Computed values

HISS gives VZn₃Pt₅ [Imm2, orthorhombic] (remark: doubtful: it relaxed to a cell whose proportions differ from the given one's by over 8%) a cell volume (18 atoms) of 260.3 Å³. EAM (force field) gives Co₉Cu [Amm2, orthorhombic] a cell volume (20 atoms) of 223.8 Å³. r2SCAN gives K₂Al₂Sb₂O₇ [P-3m1, trigonal] a cell volume of 222.7 Å³, a number of atoms in the cell of 13 and a volume per atom of 17.13 Å³. PBE gives TlVI₃ [P6₃/mmc, hexagonal] a cell volume of 368.1 Å³, a number of formula units Z of 2 and a volume per atom of 36.81 Å³. r2SCAN gives NaAlSe₂ [C2/c, monoclinic] a cell volume (Z = 16) of 1601 Å³. PBE predicts that HoCoSi [Pnma, orthorhombic] has a cell volume (12 atoms) of 197.2 Å³. r2SCAN gives Na2Ga3N3 [P3m1] a cell volume of 244.6 Å³ and a number of atoms in the cell of 16. r2SCAN gives ScHfN₂ [R-3m, rhombohedral] a cell volume (hexagonal axes) of 137.4 Å³, a number of formula units Z of 3 and a volume per atom of 11.45 Å³. PET-OMAD-S (machine-learned potential) gives SiGa [I-4m2] a cell volume of 66.27 Å³ and a number of formula units Z of 2. r²SCAN+rVV10 predicts that Mn₅Ni₄Be₂Sb [P4/mmm, tetragonal] has a cell volume of 149.3 Å³ and a number of formula units Z of 1. HSE06 predicts that zinc-blende CdTe [F-43m] has a cell volume of 282.6 Å³ and a number of formula units Z of 4. r²SCAN+rVV10 predicts that CdCl₂ [P-3m1, trigonal] has a cell volume (3 atoms) of 73.98 Å³.